Calculated properties

With HSE06 + SOC, we obtain for the Zn0.75Mg0.25S0.125Se0.875–Ge heterointerface, strained to Ge (110) a valence band offset E_v(Zn0.75Mg0.25S0.125Se0.875) − E_v(Ge) of -1.856 eV, a computed E_g(Zn0.75Mg0.25S0.125Se0.875) of 2.619 eV and a computed E_g(Ge) of 0.716 eV.
With HSE06 + SOC, we obtain for the AlxGa1−xN (x = 0.8125)–GaN heterointerface, strained to Al0.5Ga0.5N (0001) (remark: this method failed a lab check: barrier for holes) a valence band offset E_v(Al0.8125Ga0.1875N) − E_v(GaN) of -0.594 eV.
With HSE06 + SOC, we obtain for the AlxGa1−xN (x = 0.625)–InxAl1−xN (x = 0.0625) heterointerface, strained to AlN (0001) (remark: this method failed a lab check: barrier for holes) a valence band offset E_v(Al0.625Ga0.375N) − E_v(In0.0625Al0.9375N) of 0.108 eV.
With HSE06 + SOC, we obtain for the Si1−xGex (x = 0.90625)–AlxGa1−xAs (x = 0.25) heterointerface, strained to Al0.25Ga0.75As (110) a valence band offset E_v(Si0.09375Ge0.90625) − E_v(Al0.25Ga0.75As) of 0.694 eV, a computed E_g(Si0.09375Ge0.90625) of 0.732 eV and a computed E_g(Al0.25Ga0.75As) of 1.620 eV.
With a dielectric-dependent hybrid + SOC, we obtain for the CaZrO3–La0.5Y0.5Sc0.5Lu0.5O3 heterointerface, strained to PrScO3 (001) a valence band offset E_v(CaZrO3) − E_v(La0.5Y0.5Sc0.5Lu0.5O3) of -0.788 eV, a computed E_g(CaZrO3) of 6.12 eV and a computed E_g(La0.5Y0.5Sc0.5Lu0.5O3) of 6.49 eV.